First-principles data

With SCAN, we obtain for cubic MgHfIrIn (space group F-43m, cubic) a unit cell volume of 281.6 Å³ and a number of atoms in the cell of 16.
With PBEsol, we obtain for orthorhombic Pb$_{2}$C (space group Imma, orthorhombic) a conventional cell volume (12 atoms) of 287.5 Å³ and a volume per atom of 23.96 Å³.
Calculations on ZrAgB (space group Cmcm) with r2SCAN yield a volume of the conventional unit cell (12 atoms) of 173.4 Å³.
With AM05, we obtain for cubic strontium titanium trioxide a unit cell volume (5 atoms) of 59.33 Å³ and a volume per atom of 11.87 Å³.
Calculations on orthorhombic CsRbLi$_{4}$F$_{6}$ (space group Cmmm, orthorhombic) with PBEsol+D3(BJ) yield a volume of the conventional unit cell (24 atoms) of 296.7 Å³ and a volume per atom of 12.36 Å³.
With r2SCAN, we obtain for monoclinic Sr$_{2}$ZrTiO$_{6}$ (space group C2/m, monoclinic) a cell volume V of 258.2 Å³ and a number of formula units Z of 2.
With r2SCAN, we obtain for orthorhombic MgBe$_{2}$Se$_{3}$ (space group Fdd2, orthorhombic) a unit cell volume of 1914 Å³ and a number of atoms in the cell of 96.
Calculations on ZnGePSb (space group Cm) with SG4 yield a unit cell volume (Z = 2) of 188.1 Å³.
Calculations on monoclinic Ti$_{2}$TaGeSi$_{5}$ (space group C2, monoclinic) with PET-MAD-S 1.6 (machine-learned potential) yield a volume of the conventional unit cell of 257.3 Å³, a number of formula units Z of 2 and a volume per atom of 14.29 Å³.
Calculations on triclinic KMn(HSO$_{4}$)(SO$_{4}$)·2H$_{2}$O (space group P1, triclinic) with r²SCAN+U yield a conventional cell volume of 214.9 Å³, a number of formula units Z of 1 and a volume per atom of 11.31 Å³.
Calculations on trigonal H$_{30}$Si$_{14}$C$_{6}$O$_{25}$ (space group P321, trigonal) with r²SCAN+rVV10 yield a unit cell volume (75 atoms) of 935.2 Å³ and a volume per atom of 12.47 Å³.
Calculations on tetragonal gallium sesquioxide (Ga$_{2}$O$_{3}$) (space group P-4m2, tetragonal) with SevenNet-l3i5 (machine-learned potential) yield a unit cell volume of 58.15 Å³, a number of atoms in the cell of 5 and a volume per atom of 11.63 Å³.
Calculations on Pt3Pd3Sb2 (space group I-4m2) with MACE-MPA-0 (machine-learned potential) yield a volume of the conventional unit cell (Z = 2) of 272.4 Å³.
Calculations on rhombohedral In$_{4}$AuSb$_{5}$ (space group R3m, rhombohedral) with HSE06 yield a cell volume V (hexagonal axes) of 1013 Å³ and a number of formula units Z of 3.
With r²SCAN+rVV10, we obtain for orthorhombic Lu$_{5}$Au$_{2}$Te$_{2}$ (space group Cmce, orthorhombic) a cell volume V of 901.8 Å³ and a number of formula units Z of 4.
With r2SCAN, we obtain for orthorhombic strontium metaplumbate a volume of the unit cell (20 atoms) of 295.2 Å³.
Calculations on orthorhombic Al$_{3}$NPAs (space group Imm2, orthorhombic) with LDA yield a unit cell volume (Z = 2) of 200.4 Å³.
With optB86b-vdW, we obtain for pyrochlore La2Hf2O7 (space group Fd-3m) a unit cell volume of 1248 Å³ and a number of formula units Z of 8.
Calculations on tetragonal Li$_{2}$CdSiSe$_{4}$ (space group I-4, tetragonal) with r2SCAN yield a unit cell volume of 389.0 Å³ and a number of formula units Z of 2.
With SCAN, we obtain for cubic Be$_{6}$NiO$_{8}$ (space group Fm-3m, cubic) a unit cell volume (Z = 4) of 397.8 Å³.
Calculations on BaCoO2 (space group I-42d) with r2SCAN yield a cell volume V (16 atoms) of 244.5 Å³.
With PET-MAD-S 1.6 (machine-learned potential), we obtain for Nb2TaV2Al (space group C2/m) a unit cell volume of 197.6 Å³, a number of formula units Z of 2 and a volume per atom of 16.47 Å³.
Calculations on orthorhombic ZrPO$_{3}$N (space group Ima2, orthorhombic) with r²SCAN+D4 yield a unit cell volume (Z = 4) of 259.2 Å³.
Calculations on orthorhombic LiRhAs (space group Pnma, orthorhombic) with r2SCAN yield a conventional cell volume (Z = 4) of 185.0 Å³ and a volume per atom of 15.42 Å³.
Calculations on cuprite (red copper oxide) with r2SCAN yield a unit cell volume of 76.54 Å³ and a number of formula units Z of 2.
With r2SCAN, we obtain for Ca2ScRh7As3 (space group I-4m2) a volume of the conventional unit cell (Z = 2) of 449.5 Å³.
With r²SCAN+rVV10, we obtain for monoclinic Cs$_{3}$Nb$_{9}$Sb$_{7}$ (space group C2/m, monoclinic) a volume of the unit cell (38 atoms) of 1024 Å³.
Calculations on cubic ScHf$_{2}$ (space group Fd-3m, cubic) with PBE yield a volume of the conventional unit cell (Z = 8) of 583.9 Å³.
Calculations on tetragonal Fe$_{2}$PtPd (space group P4/mmm, tetragonal) with EAM (force field) yield a cell volume V (4 atoms) of 51.94 Å³.
With rSCAN, we obtain for orthorhombic SrZnInGe$_{2}$ (space group Imm2, orthorhombic) a cell volume V of 229.4 Å³, a number of formula units Z of 2 and a volume per atom of 22.94 Å³.
With PBEsol+D3, we obtain for AsSCl (space group P21/m) a conventional cell volume of 132.2 Å³ and a number of atoms in the cell of 6.
With r²SCAN+D4, we obtain for monoclinic mercuric bromoiodide (HgIBr) (space group Cm, monoclinic) a unit-cell volume (Z = 2) of 224.4 Å³.